r²SCAN gives CaLaYAg [P4mm] a volume of the conventional unit cell (4 atoms) of 126.1 Å³.

PBE gives CdSnO₃ [R32] a conventional cell volume (hexagonal axes, Z = 6) of 404.7 Å³.

r²SCAN gives HfAuAl [P3m1] a unit cell volume of 349.0 Å³, a number of atoms in the cell of 18 and a volume per atom of 19.39 Å³.

r2SCAN+rVV10 predicts that U2N2Te [I4/mmm] has a conventional cell volume of 191.4 Å³, a number of atoms in the cell of 10 and a volume per atom of 19.14 Å³.

HSE06 gives Pb4CGe3 [P3m1] a cell volume (Z = 1) of 221.2 Å³ and a volume per atom of 27.65 Å³.

r2SCAN+rVV10 predicts that GeSiSe₄ [I4̄] has a unit cell volume of 315.6 Å³ and a number of formula units Z of 2.

r2SCAN+rVV10 predicts that TiNbCN [P3m1] has a unit cell volume (4 atoms) of 41.55 Å³.

PET-OMat-S (machine-learned potential) gives InBAsSb [Pmm2] (remark: doubtful: it relaxed to a cell whose proportions differ from the given one's by over 8%) a cell volume of 93.40 Å³ and a number of atoms in the cell of 4.

HSE06 predicts that RePd₁₂ [Im3̄] has a conventional cell volume (26 atoms) of 400.8 Å³.

PBE predicts that Zn₃SeTe₂ [P3̄m1] has a volume of the unit cell of 136.3 Å³ and a number of atoms in the cell of 6.

r²SCAN gives Rh₂InSi [Cmcm] a unit cell volume (16 atoms) of 241.0 Å³.

PBEsol gives Y2NiIn [P21/m] a unit cell volume of 177.4 Å³ and a number of atoms in the cell of 8.